Computed values

| crystal | space group | theory | result |
|---|---|---|---|
| Ti2GaC | R3m | HSE06 | elastic constant C33 301.8 GPa; elastic constant C44 104.4 GPa; Poisson's ratio (Hill average) 0.187 |
| K3CeP2 | Ibam | r²SCAN+rVV10 | field gradient Vzz (P) 2.94 ×10²¹ V/m²; field gradient's asymmetry (P) 0.18 |
| α-Sc | - | r²SCANh | spin moment of Sc 0.50 μB |
| Pt5TlSi | P4/mmm | r²SCAN | bulk modulus 207 GPa |